Computed values

HSE12s run on InAlMo2O8 (P-3m1, no. 164) finished: calculated smallest direct gap = 4.091 eV
r2SCAN+rVV10 with HSE06 band edges run on Pm-3m PrHg(100) on Fm-3m RbF(100), fit 2 (remark: this method failed a lab check: a barrier's change between two metals on one substrate; 4f levels left out) finished: electron barrier = 0.345 eV, hole barrier = 7.40 eV
r2SCAN run on SrRhAsO6 (P312, no. 149) finished: mean Bader basin volume (Sr) = 17.6 Å³, mean Bader basin volume (Rh) = 10.4 Å³, mean Bader basin volume (As) = 6.0 Å³, mean Bader basin volume (O) = 14.1 Å³
r2SCAN run on AlSiCN (P3m1) finished: net magnetic moment = 0.00 μB per atom
r2SCAN+rVV10 run on GeSiTe3 (P-31m, no. 162) finished: states at Fermi level with spin-orbit coupling = 0.47 per eV per atom
SevenNet-l3i5 (machine-learned potential) run on BaSr2CaS4 (Cmmm, no. 65) finished: shear modulus (Hill average) = 25.97 GPa, Young's modulus (Hill average) = 66.03 GPa, highest zone-centre vibration of the computed cell = 245.4 cm⁻¹, energy of mixing from Sr3CaS4 and Ba3CaS4 in the Cmmm structure = -2.966 meV/atom, Poisson's ratio (Hill average) = 0.271, longitudinal speed of sound in a polycrystal = 4.825 km/s
r2SCAN run on Sr4IrGa (C2/c, no. 15) finished: volume = 34.0 Å³ per atom
r2SCAN+rVV10 run on Ba5ScS6 (C2/m, no. 12) finished: absorption of a small sphere in water (400 to 700 nm) = 0.84 μm²/μm³, absorption of a small sphere in water (700 to 1350 nm) = 6.5 μm²/μm³
r2SCAN run on TiSi3TaC5 (P3m1), Mo substituting for Ta, 1 in 4 finished: substitution energy = 0.92 eV
r2SCAN+U run on MnO(SeO4) (C2/c, no. 15) finished: mean spins with what they induce (Mn) = 3 μB
r2SCAN+U run on Fe2TiO4 (P21) finished: mean Bader basin volume (Fe) = 9.9 Å³, mean Bader basin volume (Ti) = 6.9 Å³, mean Bader basin volume (O) = 12.0 Å³
r2SCAN run on Sr2ZnGe2OS6 (P-421m), neutral Ge vacancy, Ge-rich finished: change of net moment = 0.0 μB
r2SCAN+rVV10 run on Ba8As4Br3Cl (R-3m, no. 166), neutral vacant bromine site, Br-rich regime finished: formation energy = 4.32 eV
r2SCAN+rVV10 run on Pt2SnO6 (C2/m), at 300 K finished: frequency below which heat is carried in 100 nm grains (50%) = 138 cm-1, frequency below which heat is carried in 100 nm grains (90%) = 230 cm-1
PET-MAD-S 1.6 (machine-learned potential) run on V3Ag4 (P6/mmm, no. 191) finished: lowest optical phonon at the zone centre (negative if imaginary) = 81.34 cm⁻¹
r2SCAN+rVV10 run on CdZnTe2 (P-4m2) (remark: without LO-TO splitting) finished: highest zone-center phonon frequency = 172 cm⁻¹